Compound & Space group & System & Theory & Remark & Result & measured \\
\hline
Pnma Ba3GeO(010) on Pm-3m SrTiO3(100) & - & - & r2SCAN+rVV10 & - & interface separation energy 1.63 J/m2; shortest interatomic distance across the interface 1.80 Å; interface dipole -2.00 eV & - \\
film of Pm$\bar{3}$m TaIr$_3$(110) on Pa$\bar{3}$ PtP$_2$(100), fit 3 & - & - & r2SCAN+rVV10 with HSE06 band edges & this method failed a lab check: a barrier's change between two metals on one substrate & electron Schottky barrier 1.11 eV; hole Schottky barrier 0.650 eV & - \\
R-3m PtCoO2(01-12) on I41/amd YPO4(100) & - & - & r2SCAN+rVV10 & - & shortest interatomic distance across the interface 1.92 Å; interface dipole -0.232 eV & - \\
Ni$_4$PdLa & Cmmm, No. 65 & neutral Va$_\text{Ni}$ (11-fold site), relative to the pure elements, supercell of 36 atoms & MACE-MPA-0 (machine-learned potential) & - & E$_{form}$ 0.70 eV & - \\
In$_4$HgBr$_4$ & C2/m, No. 12 & - & r2SCAN+rVV10 & - & effective mass of holes in the b direction 0.62 m_e; hole effective mass at 11° from the normal to the bc plane 0.68 m_e; m$_h$ at 11° to [001] 1.7 m_e & - \\
NbGaO$_4$ & I$\bar{4}$, No. 82 & - & PBEsol & doubtful & bulk modulus 49 GPa & - \\
Cd$_4$Y & Pmma, No. 51 & - & PET-OMat-S (machine-learned potential) & - & arithmetic mean of the Voigt and Reuss shear moduli 20.44 GPa; E$_{VRH}$ 54.10 GPa; Poisson's ratio (Hill) 0.324; longitudinal sound velocity v$_l$ (polycrystalline) 3.237 km s⁻¹; polycrystalline transverse sound velocity 1.653 km s⁻¹; θ$_D$ from the mean sound velocity 191.4 K & - \\
ScAgBaS$_3$ & Cmcm, No. 63 & - & r2SCAN & - & formation enthalpy -1.76 eV/atom & - \\
BeCdSn2P4 & I-4 & (001) surface, ending in half a plane of P over BeSn, from the bulk band edges & HSE06 & - & surface electron affinity (EA) 4.10 eV & - \\
CeBaK$_2$Se$_4$ & P2/m, No. 10 & - & r2SCAN+rVV10 shifted to the HSE06 gap & - & 589 nm refractive index for polarization 35° off the c-axis 2.40; refractive index along the b axis at 589 nm 2.88; refractive index for 589 nm light polarised at an angle of 16° to the a-axis 2.96 & - \\
InLuN$_2$ & R$\bar{3}$m, No. 166 & (10$\bar{1}$4) surface plane & r2SCAN+rVV10 & - & E$_{surf}$ 1.35 J/m2 & - \\
FeSmB$_4$ & Pbam, No. 55 & - & r2SCAN & - & stiffness coefficient c$_{11}$ 484 GPa; stiffness coefficient c$_{12}$ 60.3 GPa; stiffness coefficient c$_{13}$ 73.1 GPa; stiffness coefficient c$_{22}$ 477 GPa; stiffness coefficient c$_{23}$ 80.1 GPa; stiffness coefficient c$_{33}$ 335 GPa & - \\
TiNaI$_4$ & P2/m, No. 10 & - & r2SCAN+U+rVV10 & - & magnitude of the Ti spin magnetic moment with spin-orbit coupling 0.98 μ_B; total spin magnetization with SOC 1.01 μB per formula unit & - \\
C$_{10}$H$_{12}$Co$_2$N$_2$O$_{10}$ & P2$_1$/c, No. 14 & (010) surface plane, terminated by a half layer of H over a half layer of CN, a half layer of CH, a half layer of CH, H, a half layer of CN, H, C, O, O, a half layer of H and C, from the bulk band edges & r2SCAN+rVV10 & - & surface electron affinity (EA) 3.48 eV & - \\
Sc3ZrO6 & P21/m & (10-3) surface & r2SCAN & perhaps lowered by a distortion & E$_{surf}$ 1.36 J/m2 & - \\
BaSr2SnO5 & Immm & - & r2SCAN & - & E_above_hull 14 meV atom⁻¹; crystal binding energy relative to isolated atoms 5.26 eV/atom; volumetric mass density 5.85 g/cm^3; formation energy with SOC -2.688 eV/atom & - \\
Zn$_2$Pd$_3$Y & P6$_3$/mmc, No. 194 & - & r2SCAN & - & worst-axis ρ$_{0λ}$ 16.8 ×10⁻¹⁶ Ω m² & - \\
MgAu$_3$ & I4/mmm, No. 139 & - & HSE06 & - & calculated band gap 0.00 eV & - \\
MgPd$_3$ & I4/mmm, No. 139 & - & PBEsol & - & wavenumber of the lowest-lying optical phonon at the Brillouin zone centre (negative if imaginary) 133.2 cm⁻¹ & - \\
Ir$_2$CoNb & Cmcm, No. 63 & - & r2SCAN & - & bulk modulus 276 GPa & - \\
Co$_6$SrO$_{11}$ & P6$_3$/mmc, No. 194 & - & r2SCAN+U & - & volume per atom 9.6 Å³ per atom & - \\
Ta5NbW6 & Immm & (001) surface, 20.4 Å film & PBEsol & - & E$_{surf}$ 3.16 J/m2 & - \\
Ti$_5$CoN$_6$ & C2/m, No. 12 & - & r2SCAN & - & net magnetization 0.00 μB/atom & - \\
IrFe$_6$V & P4/mmm, No. 123 & - & WC & doubtful: it includes the strain energy of another functional's geometry & formation enthalpy -0.06 eV/atom & - \\
Zn$_2$V$_4$CN & P$\bar{3}$m1, No. 164 & - & r2SCAN & - & volume per atom 11.7 Å³ per atom & - \\
Pt$_2$Hf & Fm$\bar{3}$m, No. 225 & (311) surface plane & r2SCAN & perhaps lowered by a distortion & E$_{surf}$ 1.04 J/m2 & - \\
Fe$_4$YAs$_{12}$ & Im$\bar{3}$, No. 204 & - & r2SCAN & - & formation enthalpy -0.28 eV/atom & - \\
Al$_2$RuW & I4/mmm, No. 139 & using the WRuNi$_2$ cell parameters & r2SCAN & - & basal-plane resistivity scaling figure of merit (ρ$_{0λ}$) 6.111 10⁻¹⁶ Ω m²; c-axis resistivity–mean free path product 6.944 10⁻¹⁶ Ω m² & - \\
Mn$_2$CrTi$_3$P$_6$O$_{24}$ & R3, No. 146 & - & r2SCAN+U & - & stiffness coefficient c$_{15}$ 0.8 GPa & - \\
BiSr$_4$Te$_2$Br & I4/mmm, No. 139 & (100) surface plane, slab thickness = 16.4 Å & HISS+SOC & - & calculated E$_g$ (direct) 1.391 eV & - \\
Nb$_{10}$C$_7$ & C2/m, No. 12 & - & r2SCAN & - & stiffness coefficient c$_{46}$ 19.6 GPa & - \\
SrSiO3 & P212121 & - & HSE06 & - & high-frequency dielectric constant ε$_∞$ 2.67; index of refraction (n) 1.64; birefringence 0.009; R (below E$_g$) 0.058; high-frequency polarizability α$_∞$ 6.08 Å³ per formula unit & SrSiO3 (monoclinic): refractive index 1.637 (at 589 nm, larger of two listed indices) \\